{"compound": "tetragonal Ag₂AlBS₄", "space_group": "I4̄, #82", "system": "Mg-on-Al substitution (Mg_Al), in the growth that favours it most", "method": "r2SCAN with HSE06 band edges", "formation energy with Fermi level in mid gap [eV]": -0.21}
{"compound": "β-lead monoxide", "method": "r2SCAN+rVV10", "net magnetic moment [μB per atom]": 0.00}
{"compound": "tetragonal BaNiN (barium nickel nitride)", "space_group": "P4₂/mmc, #131", "system": "double counting: following, bands: pbesol, kelvin: 600", "method": "PBEsol+DMFT at 600 K", "magnetic ions' share of the states at the poorer edge of the gap by DMFT, taken as 0 if there is no gap or a wide band sets it [%]": 0.00}
{"compound": "skutterudite iridium triarsenide", "method": "DFT-HSE06", "isotropic shear modulus [GPa]": 102, "isotropic Young's modulus [GPa]": 249, "isotropic Poisson's ratio": 0.227, "elastic constant C11 [GPa]": 298, "elastic constant C12 [GPa]": 78.9, "elastic constant C13 [GPa]": 78.9}
{"compound": "monoclinic FrCl₅ (francium chloride)", "space_group": "C2/m, #12", "method": "r2SCAN+rVV10", "electron mass (at 16° from the normal to the bc plane) [m_e]": 0.20, "electron mass (along b) [m_e]": 9.8, "electron mass (at 16° from c) [m_e]": 10}
{"compound": "monoclinic NaTl₂CeBr₆ (sodium thallium cerium bromide)", "space_group": "P2₁/c, #14", "method": "r2SCAN+U", "energy above hull [meV/atom]": 23, "density [g/cm³]": 5.03}
{"compound": "tetragonal CsHgCl₂ (cesium mercury chloride)", "space_group": "I4/mmm, #139", "method": "r2SCAN+rVV10", "quadrupole coupling size (Cl) [MHz]": 24.4, "highest NQR line (Cl) [MHz]": 12.2}
{"compound": "monoclinic Tl₅IF₄", "space_group": "C2/m, #12", "method": "r2SCAN shifted to the HSE06 gap + spin-orbit coupling", "calculated onset above band gap [eV]": 0.44, "onset of direct absorption at 10 per μm [eV]": 3.06, "direct absorption at 589 nm [per μm]": 0.00, "efficiency of an ideal solar cell 0.5 μm thick by direct absorption [%]": 9.8}
{"compound": "SbTeSe4", "space_group": "P2/m", "system": "121Sb Mössbauer spectrum", "method": "r2SCAN+rVV10", "isomer shift against InSb (Sb) [mm/s]": -4.29, "quadrupole coupling (Sb) [mm/s]": -0.89, "field gradient Vzz (Sb) [×10²¹ V/m²]": 2.02, "field gradient's asymmetry (Sb)": 0.63}
{"compound": "trigonal indium(I) sulfide (In₂S)", "space_group": "P3̄m1, #164", "method": "DFT-r2SCAN", "remark": "doubtful", "density of states within about 0.4 eV of the Fermi level [states/eV per atom]": 0.311}
{"compound": "cubic Be₄TeO₇", "space_group": "F4̄3m, #216", "method": "DFT-r2SCAN", "gap slope with pressure [meV/GPa]": 42.3, "calculated gap slope with log volume [eV]": -8.53, "calculated least direct gap slope with log volume [eV]": -8.53, "hydrostatic bulk modulus [GPa]": 201}
{"compound": "β-Ga₂O₃(001)/Bi interface", "method": "DFT-r2SCAN", "interface energy [J/m²]": 1.39}
{"compound": "ScInS2", "space_group": "R-3m", "system": "Sn on In's site", "method": "r2SCAN with HSE06 band edges", "transition level above valence band (+1/-3) [eV]": 0.55, "transition level below conduction band (+1/-3) [eV]": 0.28}
{"compound": "monoclinic TlBe₂F₅ (thallium beryllium fluoride)", "space_group": "C2/c, #15", "system": "negative charge carriers (e⁻)", "method": "r2SCAN + spin-orbit coupling", "Seebeck coefficient at 900 K (doping 1e+18 per cm³) [μV/K]": -612, "Seebeck coefficient at 900 K (doping 1e+19 per cm³) [μV/K]": -414, "Seebeck coefficient at 900 K (doping 1e+20 per cm³) [μV/K]": -220}
{"compound": "orthorhombic ZrSi₄C₃Ge₂", "space_group": "Imm2, #44", "method": "r2SCAN+rVV10", "volume [Å³ per atom]": 14.7}
{"compound": "cubic Laves phase YRh₂", "method": "revPBE+D3", "lattice constant a [Å]": 7.434, "expt.": "a = 7.498 Å (MgCu2 type (C15))"}